DFT results

| crystal | symmetry | theory | ħω_p [eV] | square root of the mean-square Fermi velocity [×10⁵ m/s] | electrical resistivity times electron MFP [×10⁻¹⁶ Ω m²] | ħω_p,min [eV] | plasma frequency along the direction where it is highest [eV] | electrical resistivity times electron mean free path (ρ·λ) for transport along the best axis [×10⁻¹⁶ Ω m²] |
|---|---|---|---|---|---|---|---|---|
| Zr6CoSi2 | P-62m | DFT-r2SCAN | 3.41 | 2.65 | 11.8 | 2.61 | 4.60 | 6.69 |